Computed values

Compound  Space group  Case  Functional  Remark  Energy relative to the R3m order [meV/atom]
Ga₃AlN₃P  Imm2, No. 44  Cm order with 42% unlike pairs  AM05  doubtful: it includes the strain energy of another functional's geometry  21.54